First-principles data

We ran r2SCAN+U+rVV10 on I3V in P42/m (remark: not an altermagnet) and found that its maximum spin polarization of the current over all directions is 0.00 %, its largest altermagnetic splitting between spin-up and spin-down bands is 0.00 eV and its average altermagnetic spin splitting is 0.000 eV.